When CdSbO$_{2}$I (space group P2$_{1}$/m) is calculated with r2SCAN shifted to the HSE06 gap, the computed absorption onset relative to the band gap is 0.44 eV, the direct absorption edge (α = 10 μm⁻¹) is 3.73 eV, the direct absorption coefficient at 589 nm is 0.00 per μm and the η$_{max}$ of an ideal 0.5 μm thick solar cell (direct transitions only) is 6.1 %.
When NiVO$_{4}$ (nickel vanadium oxide) (space group Cm) is calculated with r2SCAN+U shifted to the HSE06 gap, the computed absorption onset relative to the band gap is 0.00 eV, the direct absorption edge (α = 10 μm⁻¹) is 1.82 eV, the direct absorption coefficient at 589 nm is 16 per μm and the η$_{max}$ of an ideal 0.5 μm thick solar cell (direct transitions only) is 30.5 %.
We ran r2SCAN+rVV10 shifted to the HSE06 gap on Ga2AtBr (space group C2/m) and found that its computed absorption onset relative to the band gap is 0.28 eV, its direct absorption edge (α = 10 μm⁻¹) is 1.45 eV, its direct absorption coefficient at 589 nm is 13 per μm and its η$_{max}$ of an ideal 0.5 μm thick solar cell (direct transitions only) is 23.2 %.
We ran r2SCAN shifted to the HSE06 gap on KTlRuF6 (space group I-4m2) and found that its computed absorption onset relative to the band gap is 0.02 eV, its direct absorption edge (α = 10 μm⁻¹) is 6.48 eV, its direct absorption coefficient at 589 nm is 0.00 per μm and its η$_{max}$ of an ideal 0.5 μm thick solar cell (direct transitions only) is 1.7 %.